Task: estimate the MACE-MPA-0 (machine-learned potential) result for K2SnGeTe4 in Fmm2.
Answer: unit cell volume 1447 Å³, number of formula units Z 4 and volume per atom 45.23 Å³

Task: estimate the DFT-PBEsol result for cubic Au6AsPO8 in P23, No. 195.
Answer: unit cell volume (16 atoms) 224.0 Å³

Q: What does MACE-MPA-0 (machine-learned potential) give for B2 TiZn?
A: The unit cell volume (Z = 1) is 30.93 Å³.

Q: What does DFT-PBEsol give for RuAl2 in I4/mmm?
A: The unit cell volume is 82.06 Å³, the number of formula units Z is 2 and the volume per atom is 13.68 Å³.

Q: What does r²SCAN+rVV10 give for monoclinic EuYCl4 in C2/c, No. 15?
A: The unit cell volume is 594.2 Å³ and the number of atoms in the cell is 24.

Task: estimate the DFT (r2SCAN) result for monoclinic Y4Rh7Ge6 in C2/m, No. 12.
Answer: unit cell volume 606.2 Å³, number of formula units Z 2 and volume per atom 17.83 Å³

Q: What does DFT-PBEsol give for trigonal ZrMo2CrN4 in P3m1, No. 156?
A: The unit cell volume is 79.20 Å³ and the number of formula units Z is 1.

Q: What does SevenNet-0 (machine-learned potential) give for orthorhombic VNbS4 in Cmmm, No. 65?
A: The unit cell volume (Z = 2) is 230.3 Å³.

Q: What does r²SCAN+rVV10 give for Mg4RhNi in I422?
A: The unit cell volume is 209.2 Å³ and the number of formula units Z is 2.

Q: What does DFT (r2SCAN) give for tetragonal MgAl2S4 in I-4, No. 82?
A: The unit cell volume (14 atoms) is 310.1 Å³ and the volume per atom is 22.15 Å³.

Q: What does DFT (r2SCAN) give for monoclinic Hf(SeO3)2 in P21/c, No. 14?
A: The unit cell volume is 282.6 Å³, the number of formula units Z is 2 and the volume per atom is 15.70 Å³.

Task: estimate the r²SCAN+SOC result for HgSnSe in P3m1.
Answer: unit cell volume 84.48 Å³ and number of atoms in the cell 3

Q: What does DFT (r2SCAN) give for orthorhombic AgPdO3 in Cmmm, No. 65?
A: The unit cell volume is 235.4 Å³, the number of formula units Z is 4 and the volume per atom is 11.77 Å³.

Q: What does DFT-PBEsol give for monoclinic Nb2Mo2WAl in Cm, No. 8?
A: The unit cell volume is 193.1 Å³ and the number of atoms in the cell is 12.

Task: estimate the r²SCAN+rVV10 result for BaSr2La2YTe6 in R-3m.
Answer: unit cell volume (hexagonal axes, Z = 3) 1280 Å³

Task: estimate the DFT-PBE result for zinc-blende HgTe.
Answer: unit cell volume 296.1 Å³ and number of atoms in the cell 8

Task: estimate the mBEEF result for cubic NaSrIrH6 in F-43m, No. 216.
Answer: unit cell volume (36 atoms) 420.7 Å³

Q: What does DFT-PBEsol give for hexagonal IrAl3 in P63/mmc, No. 194?
A: The unit cell volume is 122.1 Å³ and the number of atoms in the cell is 8.

Q: What does DFT-PBEsol give for Ca3ZnO4 in P4/mmm?
A: The unit cell volume is 101.2 Å³ and the number of atoms in the cell is 8.

Task: estimate the PET-MAD-S 1.6 (machine-learned potential) result for hexagonal Mn in P63/mmc, No. 194.
Answer: unit cell volume 62.92 Å³, number of atoms in the cell 6 and volume per atom 10.49 Å³

Q: What does DFT (r2SCAN) give for SrYZn2Ga2 in P-3m1?
A: The unit cell volume is 134.0 Å³, the number of atoms in the cell is 6 and the volume per atom is 22.34 Å³.

Task: estimate the r²SCAN+rVV10 result for PbSb2O6-type SrSb2O6 in P-31m.
Answer: unit cell volume (9 atoms) 129.2 Å³

Q: What does DFT (r2SCAN) give for rhombohedral Ba5Bi6O18 in R3, No. 146?
A: The unit cell volume (hexagonal axes) is 1362 Å³, the number of formula units Z is 3 and the volume per atom is 15.65 Å³.

Task: estimate the hybrid DFT (HSE06) result for triclinic Mg4ZnSTe3Se in P1, No. 1.
Answer: unit cell volume (10 atoms) 287.7 Å³